Simulation summary

r2SCAN run on tetragonal AgLaNiSn2 (P4/nmm, tetragonal) finished: La 5d partial density of states at the Fermi level per eV per La atom = 0.52, La 4f partial density of states at the Fermi level per eV per La atom = 0.088, Ni 3d partial density of states at the Fermi level per eV per Ni atom = 0.43, Ag 4d partial density of states at the Fermi level per eV per Ag atom = 0.055, Sn 5s partial density of states at the Fermi level per eV per Sn atom = 0.037, Sn 5p partial density of states at the Fermi level per eV per Sn atom = 0.31
r2SCAN run on monoclinic Ge2Ni2Pd (Pm, monoclinic) finished: Ni 3d partial density of states at the Fermi level per eV per Ni atom = 0.48, Pd 4d partial density of states at the Fermi level per eV per Pd atom = 0.27, Ge 4s partial density of states at the Fermi level per eV per Ge atom = 0.057, Ge 4p partial density of states at the Fermi level per eV per Ge atom = 0.32
r2SCAN run on orthorhombic B6Ta2Ti2V (Cmmm, orthorhombic) finished: Ti 3d partial density of states at the Fermi level per eV per Ti atom = 0.36, Ta 5d partial density of states at the Fermi level per eV per Ta atom = 0.28, V 3d partial density of states at the Fermi level per eV per V atom = 0.57, B 2p partial density of states at the Fermi level per eV per B atom = 0.036
r2SCAN run on orthorhombic GeNi5 (Cmme, orthorhombic) finished: Ni 3d partial density of states at the Fermi level per eV per Ni atom = 1.03, Ge 4s partial density of states at the Fermi level per eV per Ge atom = 0.052, Ge 4p partial density of states at the Fermi level per eV per Ge atom = 0.18
r2SCAN run on orthorhombic InMn2Rh3 (Cmmm, orthorhombic) finished: Mn 3d partial density of states at the Fermi level per eV per Mn atom = 0.25, Rh 4d partial density of states at the Fermi level per eV per Rh atom = 0.52, In 5s partial density of states at the Fermi level per eV per In atom = 0.035, In 5p partial density of states at the Fermi level per eV per In atom = 0.15
r2SCAN run on Y4Rh7Ge6 (Im-3m) finished: Y 4d partial density of states at the Fermi level per eV per Y atom = 0.57, Rh 4d partial density of states at the Fermi level per eV per Rh atom = 0.47, Ge 4s partial density of states at the Fermi level per eV per Ge atom = 0.033, Ge 4p partial density of states at the Fermi level per eV per Ge atom = 0.35
r2SCAN run on tetragonal Al2GaSc9 (P4/mmm, tetragonal) finished: Sc 3d partial density of states at the Fermi level per eV per Sc atom = 0.78, Ga 4s partial density of states at the Fermi level per eV per Ga atom = 0.003, Ga 4p partial density of states at the Fermi level per eV per Ga atom = 0.15, Al 3p partial density of states at the Fermi level per eV per Al atom = 0.16
r2SCAN run on orthorhombic Co2LaNi3 (Pmma, orthorhombic) finished: La 5d partial density of states at the Fermi level per eV per La atom = 0.31, La 4f partial density of states at the Fermi level per eV per La atom = 0.053, Co 3d partial density of states at the Fermi level per eV per Co atom = 0.67, Ni 3d partial density of states at the Fermi level per eV per Ni atom = 0.46